{"formula": "CuBa2S3", "sg": "Immm, #71", "xc": "DFT-r2SCAN", "average volume per atom [A^3/atom]": 26.9}
{"formula": "Cr2BaTl2O8", "sg": "R-3m, #166", "xc": "r2SCAN + spin-orbit coupling", "spin-splitting energy ΔE (VB) [meV]": 0.00, "valence-band spin-splitting coefficient α [eV Å]": 0.00, "spin splitting of the conduction band [meV]": 0.00, "spin-splitting coefficient α_CB [eV Å]": 0.00}
{"formula": "Sr5Sb3F", "sg": "I4/mcm, #140", "case": "conduction-band electrons", "xc": "r2SCAN + spin-orbit coupling", "remark": "The undoped crystal's own electrons and holes change the coefficient by 10 μV/K or more up to 10¹⁸ per cm³ at 900 K, and the second set's often at heavier doping and lower temperature too. Those values hang on the gap, and on giving electrons and holes the same relaxation time. r2SCAN usually makes a gap too narrow. HSE06 gives these bands a gap of 0.99 eV", "largest ratio of power factor to scattering time at room temperature with a thermopower of at least 100 μV/K in magnitude [×10¹⁰ W/(m K² s)]": 8.8}
{"formula": "RuLa4Se3", "sg": "P2/c, #13", "xc": "DFT-HSE06", "calculated VBM–CBM gap [eV]": 0.00}
{"formula": "Ni5P6TeO24", "sg": "R3, #146", "xc": "r2SCAN+U", "5p orbital population per Te atom (occupied states)": 1.3, "mean energy of the filled tellurium 5p states measured from the valence band edge [eV]": -8.40, "2p orbital population per O atom (occupied states)": 5.0, "mean energy of the filled oxygen 2p states measured from the valence band edge [eV]": -3.35}
{"formula": "Sn2Ca3Sr", "sg": "Pmc2_1, #26", "case": "(011) surface, Ca-terminated, with Sn and Ca beneath, from the bulk band edges", "xc": "DFT-r2SCAN", "VBM depth below vacuum [eV]": 2.94}
{"formula": "calcium scandium silicate (Ca3Sc2Si3O12)", "sg": "Ia-3d, #230", "xc": "DFT-r2SCAN", "averaged Ca self-IFC [N/m]": 138, "averaged Sc self-IFC [N/m]": 285, "averaged Si self-IFC [N/m]": 682, "averaged O self-IFC [N/m]": 275}
{"formula": "BiCa4Se2Cl", "sg": "I4/mmm, #139", "xc": "TPSS", "remark": "doubtful", "reciprocal of the direction-averaged inverse hole effective mass [m_0]": 0.393}
{"formula": "VSnKTe4", "sg": "Pm, #6", "xc": "r2SCAN+rVV10", "density-of-states mass of conduction electrons [m_0]": 2.8, "300 K effective density of conduction-band states N_C [cm^-3]": 1.2e+20, "energy separation to the next conduction band of the same spin [eV]": 0.22, "hole eff. mass [m_0]": 1.0, "m_h* (DOS) [m_0]": 3.5, "effective density of states in the valence band at room temperature [cm^-3]": 1.6e+20}
{"formula": "Bi4Sb2Se4Te5", "sg": "P1, #1", "case": "Pb substituting for Sb (next to 4 Se and 2 Te), 1 of 4 replaced", "xc": "rVV10", "calculated energy separation between the highest filled and lowest empty states [eV]": 0.000}
{"formula": "gadolinium hafnate (Gd2Hf2O7)", "sg": "Fd-3m, #227", "xc": "DFT-r2SCAN", "shear modulus [GPa]": 101, "Young's modulus E [GPa]": 257}
{"formula": "L10 PtNi", "sg": "P4/mmm, #123", "case": "Mo substituting for Pt, 1 of 16 replaced", "xc": "DFT-PBEsol", "remark": "doubtful: two programs disagree under PBEsol", "total spin moment per cell [μB]": 7.649}
{"formula": "chalcopyrite magnesium silicon arsenide", "case": "Au substituting for Si, 1 of 8 replaced", "xc": "r2SCAN+rVV10", "substitution energy E_sub [eV]": 2.62}
{"formula": "ErIrIn", "sg": "P-62m", "case": "(11-21) surface", "xc": "DFT-r2SCAN", "surface energy per unit area [J/m^2]": 1.23}
{"formula": "thorium(IV) nitride (Th3N4)", "sg": "R-3m, #166", "xc": "DFT-r2SCAN", "unit-cell parameter a [Å]": 3.875, "c-axis length [Å]": 27.472, "lab value": "a = 3.871, c = 27.385 Å (Al4C3 type, 298 K, X-ray powder diffraction)"}
{"formula": "Y3N2Te", "sg": "P6_3/mmc, #194", "xc": "DFT-r2SCAN", "bulk modulus B_0 [GPa]": 119}
{"formula": "ZrMnSr2O6", "sg": "Fm-3m, #225", "xc": "PBEsol+U", "remark": "has imaginary modes", "ion-clamped dielectric constant": 5.90, "index of refraction": 2.43, "optical anisotropy Δn": 0.000, "reflectivity below the band gap": 0.174, "electronic contribution to the polarizability [Å³ per formula unit]": 18.2, "highest polar longitudinal optical phonon frequency [cm^-1]": 769}
{"formula": "C18H11BrN3O4Re", "sg": "P-1, #2", "xc": "r2SCAN+rVV10", "E_f [eV/atom]": -0.22}
{"formula": "Cd2ClF3", "sg": "Cmcm, #63", "xc": "DFT-HSE06", "calculated direct gap E_g^dir [eV]": 4.56, "calculated band gap with SOC [eV]": 4.34}
{"formula": "MoCa2O4", "sg": "Pbca, #61", "xc": "r2SCAN+U", "highest magnetic moment on any atom [μB]": 1.06, "saturation magnetic polarisation J_s [T]": 0.00, "energy advantage of parallel spin alignment over the best alternative arrangement [meV per magnetic atom]": -43}
{"formula": "MnGe2O6", "sg": "C2/c, #15", "xc": "r2SCAN+U", "bulk modulus B_0 [GPa]": 113}
{"formula": "InCoHf2", "sg": "C2/m, #12", "xc": "DFT-r2SCAN", "magnetization M [μB/atom]": 0.00}
{"formula": "GaAgMg3", "sg": "C2/m, #12", "xc": "DFT-r2SCAN", "shortest Ga–Ga distance [Å]": 2.70, "closest Mg–Ag contact distance [Å]": 2.79, "closest Mg–Ga contact distance [Å]": 2.80}
{"formula": "Bi2Sr5OTe", "sg": "P4/mmm, #123", "xc": "DFT-r2SCAN", "reciprocal of the direction-averaged inverse hole effective mass [m_0]": 0.220, "Voigt–Reuss–Hill shear modulus [GPa]": 25.27, "polycrystalline Young's modulus (Hill) [GPa]": 62.31, "elastic stiffness c11 [GPa]": 80.28, "elastic stiffness c12 [GPa]": 20.09}